1. Y2ZrO5 (Pnma): PBE0 magnetic moment 0.00 μB/formula unit
2. Th2FeSnN2As2 (P-4m2, no. 115): HSE12s (remark: another spin order may be lower) total spin moment per formula unit 2.52 μB
3. CsPd2GeAs (P21/m, no. 11): r2SCAN total magnetic moment 0.00 μB per formula unit
4. RhCoAl2 (C2/m, no. 12): PBE (remark: not the ground state) total magnetic moment 0.73 μB per formula unit